Computed values

GGA-PBEsol gives In3CrNb2Hf6 (Cmmm, No. 65) a unit cell volume (Z = 2) of 473.2 Å³ and a volume per atom of 19.72 Å³.
r²SCAN predicts that HgTh2N2 (I4/mmm) has a unit cell volume of 217.1 Å³ and a number of formula units Z of 2.
MACE-MPA-0 (machine-learned potential) predicts that Zr7HfC4P (R3m, No. 160) has a conventional cell volume (hexagonal axes, Z = 3) of 669.1 Å³.
PET-MAD-S 1.6 (machine-learned potential) gives TaGaK4Cl12 (R-3m, No. 166) a cell volume V (hexagonal axes) of 1494 Å³ and a number of atoms in the cell of 54.
GGA-PBEsol gives GaAlSrS4 (I222, No. 23) a unit cell volume of 319.2 Å³ and a number of formula units Z of 2.
GGA-PBEsol predicts that FeMnGe4 (I422, No. 97) has a unit-cell volume of 167.5 Å³ and a number of atoms in the cell of 12.
CHGNet 0.3.0 (machine-learned potential) gives Zr3SiO8 (C2/m, No. 12) a volume of the conventional unit cell (Z = 2) of 283.3 Å³ and a volume per atom of 11.80 Å³.
GGA-PBE gives ZnLaPt2 (P4/mmm, No. 123) a volume of the unit cell of 78.54 Å³ and a number of atoms in the cell of 4.
r²SCAN+D3(BJ) predicts that half-Heusler CaLiP has a unit cell volume (12 atoms) of 269.3 Å³.
r²SCAN+rVV10 gives cubic sodium selenoantimonate a unit cell volume of 409.3 Å³ and a number of atoms in the cell of 16.
MACE-MPA-0 (machine-learned potential) predicts that Co8NbTi3 (R3m, No. 160) has a cell volume (hexagonal axes, Z = 3) of 452.7 Å³.
r²SCAN predicts that B2Al4P5As (P3m1, No. 156) has a conventional cell volume of 216.0 Å³ and a number of formula units Z of 1.
r²SCAN+U predicts that FeCmTeO6 (P-31c, No. 163) has a volume of the unit cell (18 atoms) of 235.3 Å³.
GGA-PBE gives CuTa (P-6m2, No. 187) a unit cell volume (2 atoms) of 31.08 Å³.
r²SCAN+rVV10 gives Al3NTe3 (P1, No. 1) a unit cell volume (77 atoms) of 2033 Å³ and a volume per atom of 26.40 Å³.
r²SCAN+D3(BJ)-ATM gives K2MgGeS4 (I-42m) a volume of the conventional unit cell (Z = 2) of 374.1 Å³.